First-principles data

Compound & Space group & Functional & Remark & Result \\
\hline
Hf$_2$PdZn$_2$ & P4/mbm & DFT (r2SCAN) & - & unit cell volume (10 atoms) 171.4 Å³ \\
LuHAt2 & P63/mmc & r²SCAN+D3(BJ)-ATM & - & unit cell volume (8 atoms) 220.5 Å³; volume per atom 27.56 Å³ \\
BaHfAsPO$_8$ & Cm & hybrid DFT (HSE06) & - & unit cell volume (24 atoms) 372.2 Å³; volume per atom 15.51 Å³ \\
GaCuO$_2$ & C2/m & DFT (PBEsol) & doubtful: it relaxed to a cell whose proportions differ from the given one's by over 8% & unit cell volume 87.53 Å³; number of formula units Z 2 \\
Sm$_2$Mn$_3$Sb$_4$S$_{12}$ & C2/m & RPBE & - & unit cell volume (42 atoms) 985.7 Å³ \\
V$_4$CrS$_4$ & I4/m & DFT (PBEsol) & - & unit cell volume 240.9 Å³; number of formula units Z 2 \\
pyrite-type HInO$_2$ & - & DFT (PBEsol) & - & unit cell volume (16 atoms) 150.6 Å³ \\
MnFe$_4$Ge$_6$ & C2 & DFT (r2SCAN) & - & unit cell volume 329.6 Å³; number of atoms in the cell 22 \\
Mn$_2$Ni$_4$ZnSi & R-3m & DFT (PBEsol) & - & unit cell volume (hexagonal axes, Z = 3) 270.8 Å³; volume per atom 11.28 Å³ \\
Ba$_3$GaO & Pm-3m & AM05 & - & unit cell volume 154.9 Å³; number of formula units Z 1 \\
W$_4$TaMo$_3$ & Pm & PET-OMat-S (machine-learned potential) & - & unit cell volume (Z = 1) 132.2 Å³ \\
Si$_2$GeSn & P3m1 & DFT (r2SCAN) & - & unit cell volume (4 atoms) 96.68 Å³ \\
Zn3Mg3Se5Te & C2/m & DFT (PBEsol) & - & unit cell volume (24 atoms) 483.4 Å³; volume per atom 20.14 Å³ \\
Ti3NbC4 & P-43m & DFT (LDA) & - & unit cell volume (Z = 1) 102.3 Å³; volume per atom 12.79 Å³ \\
ZnGeP$_2$ & Pmn2$_1$ & SevenNet-l3i5 (machine-learned potential) & - & unit cell volume (Z = 2) 165.6 Å³ \\
marcasite RuP$_2$ & - & HSE06+D3 & - & unit cell volume 82.86 Å³; number of atoms in the cell 6 \\
delafossite LaCuO$_2$ & R-3m & r²SCAN+U+rVV10 & - & unit cell volume (hexagonal axes, Z = 3) 215.6 Å³; volume per atom 17.97 Å³ \\
La$_2$ZnO$_4$ & Cmce & DFT (r2SCAN) & - & unit cell volume (Z = 4) 392.8 Å³ \\
ThPt$_2$ & P6/mmm & DFT (PBE) & - & unit cell volume 66.30 Å³; number of atoms in the cell 3 \\
Ta2AgCo3Ni2 & Cmmm & MACE-MPA-0 (machine-learned potential) & - & unit cell volume (16 atoms) 208.3 Å³ \\
Ge$_2$Ga$_2$S$_5$ & P-3m1 & rev-vdW-DF2 & - & unit cell volume (9 atoms) 174.2 Å³ \\
MnGa & Pm-3m & hybrid DFT (HSE06) & - & unit cell volume (Z = 1) 32.71 Å³ \\
CsMgPO4 & Pnma & DFT (r2SCAN) & - & unit cell volume 479.9 Å³; number of formula units Z 4 \\
body-centered cubic Al & - & DFT (r2SCAN) & - & unit cell volume (2 atoms) 32.42 Å³ \\